First-principles data

## Ta$_{2}$AuC in R-3m
DFT (r2SCAN) results
K$_{0}$: 229 GPa